Calculated properties

We ran r²SCAN+rVV10 shifted to the HSE06 gap on Rb2HfI5Br (I4mm, tetragonal) and found that its ordinary refractive index at 589 nm is 2.18 and its refractive index along the c axis at 589 nm is 2.15.
We ran r²SCAN+rVV10 with HSE06 band edges on the sulfur self-interstitial in Ba2SeS (R-3m, rhombohedral) (under the most favorable growth conditions for the defect) (remark: further charges may be stable) and found that its formation energy E_f of the defect with charge +2 for a Fermi level at the top of the valence band is 0.39 eV, its formation energy E_f of the defect with charge +1 for a Fermi level at the top of the valence band is 0.76 eV, its formation energy E_f of the defect with charge 0 for a Fermi level at the top of the valence band is 1.07 eV and its formation energy E_f of the defect with charge -2 for a Fermi level at the top of the valence band is 6.14 eV.